DFT results

At the HSE06 level, NbAu3 in Pmmn shows a theoretical band gap of 0.00 eV.